Simulation summary

r2SCAN gives RbSnAs (space group No. 156) a volume of the conventional unit cell (Z = 1) of 101.7 Å³.
r2SCAN+U gives BiNiPuO6 (space group No. 163) a cell volume V (Z = 2) of 243.7 Å³.
r2SCAN+SOC gives Sc3Ir3Rh3Al2Ga (space group No. 44) a unit cell volume (Z = 2) of 356.8 Å³ and a volume per atom of 14.87 Å³.
MACE-MPA-0 (machine-learned potential) gives BeAg2SnTe3Se (space group No. 1) a unit cell volume of 234.9 Å³ and a number of formula units Z of 1.
r2SCAN+SOC predicts that CsNaIn2Si2 (space group No. 99) has a unit cell volume of 185.4 Å³ and a number of atoms in the cell of 6.
LDA gives HfSi2O6 (space group No. 21) a conventional cell volume (Z = 2) of 299.9 Å³.
MS-B86bl predicts that NaGa4 (space group No. 139) has a unit cell volume of 201.4 Å³, a number of atoms in the cell of 10 and a volume per atom of 20.14 Å³.
r2SCAN gives NiBeP (space group No. 216) a unit cell volume of 137.5 Å³, a number of atoms in the cell of 12 and a volume per atom of 11.46 Å³.
r2SCAN gives Sc3RhO6 (space group No. 148) a unit cell volume (hexagonal axes) of 697.2 Å³, a number of formula units Z of 6 and a volume per atom of 11.62 Å³.
PBEsol gives Sr2NiO3I (space group No. 129) a cell volume of 244.8 Å³ and a number of formula units Z of 2.
HSE06 predicts that CaSnGeO5 (space group No. 15) has a volume of the conventional unit cell of 413.1 Å³, a number of formula units Z of 4 and a volume per atom of 12.91 Å³.
r2SCAN predicts that La3Ni (space group No. 62) has a unit-cell volume (16 atoms) of 487.7 Å³.
HSE06 predicts that Co3GaC (space group No. 221) has a cell volume V of 49.51 Å³ and a number of formula units Z of 1.
PBEsol gives V4Mo5 (space group No. 139) a unit cell volume (Z = 2) of 255.3 Å³ and a volume per atom of 14.19 Å³.
MACE-MPA-0 (machine-learned potential) predicts that InGaAlP3 (space group Cm) has a cell volume V (12 atoms) of 272.0 Å³.
PET-OMat-S (machine-learned potential) predicts that Li2CrO3 (space group No. 12) (remark: not the ground state) has a volume of the conventional unit cell of 209.3 Å³, a number of atoms in the cell of 24 and a volume per atom of 8.722 Å³.